| crystal | space group | system | functional | remark | result | experimental value |
|---|---|---|---|---|---|---|
| Cmcm HfGe2(010) on Fm-3m SrO(100) | - | - | r²SCAN+rVV10 | - | minimum atom–atom distance between film and substrate 2.21 Å; interface dipole potential step ΔV 3.31 eV | - |
| orthorhombic ThReB4 | Cmmm, #65 | - | r²SCAN + spin-orbit coupling | The undoped crystal's own electrons and holes change the coefficient by 10 μV/K or more up to 10²¹ per cm³ at 300 K, up to 10²¹ at 600 K and up to 10²¹ at 900 K, and the second set's often at heavier doping and lower temperature too. Those values, of which some even have their sign reversed, hang on the overlap, and on giving electrons and holes the same relaxation time. r2SCAN can close a real gap. HSE06 gives these bands no gap | Seebeck coefficient at zero doping and 300 K with 1/τ(E) ∝ DOS(E) -12 μV K⁻¹; Seebeck coefficient at zero doping and 600 K with 1/τ(E) ∝ DOS(E) -19 μV K⁻¹; Seebeck coefficient at zero doping and 900 K with 1/τ(E) ∝ DOS(E) -22 μV K⁻¹ | - |
| orthorhombic K3InP2 | Ibam, #72 | - | r²SCAN+rVV10 | - | energy above the hull (EAH) 0.0 meV atom⁻¹; atomisation energy per atom 2.61 eV atom⁻¹; theoretical density 2.64 g/cm^3 | density = 2.58 g/cm³ (orthorhombic, X-ray density) |
| Sr3YRhO6 | R-3c | neutral Rh vacancy, Rh-rich | r²SCAN | - | defect formation energy without geometry optimisation 7.14 eV | - |
| orthorhombic In2Al2N3As | Cmm2, #35 | - | GGA-PBEsol | without LO-TO splitting | maximum zone-center phonon frequency (no LO-TO splitting) 608 1/cm | - |
| tetragonal V2Ru4ZnSn | P4/mmm, #123 | - | HSE | - | ΔEf -0.5 eV atom⁻¹ | - |
| hexagonal Ca3C3Se | P-6m2, #187 | free holes | HSE06 + spin-orbit coupling | - | Seebeck coefficient at 300 K and a carrier concentration of 1e+18 cm⁻³ 477 μV K⁻¹; Seebeck coefficient at 300 K and a carrier concentration of 1e+19 cm⁻³ 286 μV K⁻¹; Seebeck coefficient at 300 K and a carrier concentration of 1e+20 cm⁻³ 134 μV K⁻¹; Seebeck coefficient at 300 K and a carrier concentration of 1e+21 cm⁻³ 38 μV K⁻¹ | - |
| orthorhombic BaSbO2Cl | Cmcm, #63 | Cl-on-O antisite (ClO) | r²SCAN with HSE06 band edges | - | unpaired-spin count for q = +1 0.00; unpaired-spin count for q = 0 1; unpaired-spin count for q = -1 0.00 | - |
| oP10-CrB4 | - | dilute Sr dopant on a Cr site (SrCr) | r²SCAN | - | ΔH_soln (at solute saturation) 13.48 eV; volume change of the host lattice 17.0 Å³ per solute atom | - |
| V2O5 | Pnma | Cl on O's site, site 4c at 0.29 0.25 0.88 | r²SCAN+rVV10 with HSE06 band edges | - | zero-phonon energy for hole capture at a centre of charge 0 2.65 eV; structural relaxation energy after a defect of charge 0 captures a hole 0.30 eV; mean phonon energy ħω for hole capture at q = 0 83 meV; PL peak position for radiative hole capture by the 0 charge state 2.35 eV | - |
| monoclinic MgCd2Te3 | Cc, #9 | interstitial H (H_i) | HSE | - | (+/−) defect level above the top of the valence band 1.22 eV; (+/−) defect level below the bottom of the conduction band 0.92 eV | - |
| YMg(110) (Pm-3m)/calcium fluoride (110) (Fm-3m) junction | - | - | r²SCAN+rVV10 | this method failed a lab check: work of separation | ideal work of separation (W_sep) 1.04 J/m² | - |